Crystal, Space group, Theory, Remark, Result
Lu₂GaAlO₆, No. 146, PBE, -, unit-cell volume (hexagonal axes) 349.2 Å³; number of atoms in the cell 30
Nb2Fe, I4/mcm, HISS, -, unit-cell volume 183.6 Å³; number of formula units Z 4
Hf₂ZrO₆, No. 14, HSE06, -, cell volume V (Z = 4) 418.0 Å³; volume per atom 11.61 Å³
Ga₂AlAs₃, No. 186, r²SCAN, -, volume of the unit cell 273.7 Å³; number of formula units Z 2; volume per atom 22.81 Å³
Pb₂HfSnO₆, No. 99, PBEsol, -, cell volume V (Z = 1) 138.8 Å³
InGaTe₅, No. 82, r²SCAN+rVV10, -, volume of the unit cell 461.4 Å³; number of atoms in the cell 14
K₂TiAs₂, No. 72, r²SCAN, -, conventional cell volume 628.6 Å³; number of formula units Z 4
MnFeCo₆Ga₄, No. 139, PET-OMat-S (machine-learned potential), -, cell volume V 284.9 Å³; number of atoms in the cell 24; volume per atom 11.87 Å³
Al₄SeS₃Cl₄, No. 1, r²SCAN+D3(BJ), -, unit cell volume 292.8 Å³; number of atoms in the cell 12
Ti₂Ir₃CuSi₄, No. 115, PBEsol, -, unit cell volume 145.5 Å³; number of atoms in the cell 10
AgBe₃AlO₅, No. 160, r²SCAN, -, "unit cell volume (hexagonal axes, 30 atoms) 253.2 Å³"
In₂BAl₅N₈, No. 8, PET-OMAD-S (machine-learned potential), -, volume of the conventional unit cell 351.5 Å³; number of formula units Z 2; volume per atom 10.98 Å³
C₅H₈LiNO₄, No. 19, r²SCAN+rVV10, -, volume of the conventional unit cell 633.8 Å³; number of atoms in the cell 76; volume per atom 8.340 Å³
La₂NiGa₄Ge₂, No. 139, r²SCAN, -, unit cell volume 368.9 Å³; number of atoms in the cell 18
WTiTa2O8, Cm, PBEsol, -, unit cell volume (24 atoms) 302.4 Å³
MgZn₄O₅, No. 36, r²SCAN, -, unit cell volume (40 atoms) 472.4 Å³
CuZn₆O₇, No. 160, MACE-MPA-0 (machine-learned potential), -, volume of the conventional unit cell (hexagonal axes) 518.8 Å³; number of atoms in the cell 42
BaMnS₂, No. 129, r²SCAN+rVV10, -, unit cell volume 195.8 Å³; number of atoms in the cell 8
K₄NiSb₂S₈, No. 2, LDA, -, volume of the conventional unit cell 385.3 Å³; number of formula units Z 1
Ga₆P₅As, No. 5, GFN1-xTB (tight binding), -, unit cell volume 545.3 Å³; number of formula units Z 2
Zr2Si, P-62m, PBEsol, -, volume of the conventional unit cell 173.4 Å³; number of formula units Z 3
KLaSe₂, No. 166, r²SCAN, -, cell volume (hexagonal axes) 389.3 Å³; number of atoms in the cell 12
SrCuAgGeS3Se, P1, HISS, doubtful: this method may have relaxed the cell to another structure than the given one, conventional cell volume 178.5 Å³; number of formula units Z 1; volume per atom 22.32 Å³
Sr2Mg2ZnCu3Si4, Cm, PET-OMat-S (machine-learned potential), -, volume of the conventional unit cell (Z = 2) 453.2 Å³; volume per atom 18.88 Å³